| Compound | Space group | Method | Result |
|---|---|---|---|
| BaSnS2 | P21/c | PBEsol | volume of the conventional unit cell (16 atoms) 451.2 Å³ |
| W | Im-3m | PBEsol | volume of the conventional unit cell (2 atoms) 31.39 Å³; volume per atom 15.70 Å³ |
| Cs2MgSi | Cmcm | BEEF-vdW | volume of the conventional unit cell 706.0 Å³; number of atoms in the cell 16; volume per atom 44.13 Å³ |
| MoRuSi | P-62m | PET-OMat-S (machine-learned potential) | volume of the conventional unit cell 127.3 Å³; number of formula units Z 3 |